First-principles data

1. Hf2TiNi2Pd2As4 (Pm): DFT-r2SCAN Hf 5d orbital occupancy per atom 3.1, Hf 5d-band center vs. E_F (occupied states) -3.33 eV, Ti 3d orbital occupancy per atom 3.0, Ti 3d-band center vs. E_F (occupied states) -2.36 eV, Ni 3d orbital occupancy per atom 8.9, Ni 3d-band center vs. E_F (occupied states) -2.18 eV
2. AgMoSbO6 (P-31c), O vacancy, in the growth that favours it most: r2SCAN with HSE06 band edges (remark: further charges may be stable; The perfect crystal gains by a distortion that a defect or a carrier set off in another calculation, so it is probably unstable at 0 K, and these numbers are for the undistorted form) E_form at the VBM (q = +2) -0.43 eV, E_form at the VBM (q = 0) 0.98 eV